First-principles data

At the PBE level, K2Ce(PO4)2 (space group I41/amd) shows a volume of the conventional unit cell of 859.6 Å³ and a number of formula units Z of 4.
At the HSE06 level, Hf2V2CN2 (space group Imm2) shows a volume of the conventional unit cell of 162.8 Å³ and a number of formula units Z of 2.
At the r2SCAN+rVV10 level, Cs2KNbBr6 (space group C2/m) shows a volume of the conventional unit cell (Z = 2) of 729.8 Å³.
At the PBEsol level, rutile hafnia shows a volume of the conventional unit cell of 74.02 Å³ and a number of formula units Z of 2.
At the LDA level, Ag2GaBSe2S2 (space group C2) shows a volume of the conventional unit cell (Z = 2) of 308.8 Å³ and a volume per atom of 19.30 Å³.
At the PBE level, CuCoNiAl (space group F-43m) (remark: not the ground state) shows a volume of the conventional unit cell of 187.6 Å³ and a number of atoms in the cell of 16.
According to PBE, Ag3CuAl8 (space group C222) has a volume of the conventional unit cell (Z = 2) of 411.9 Å³.
According to PBE, Ge3C (space group P2/m) has a volume of the conventional unit cell (8 atoms) of 146.3 Å³.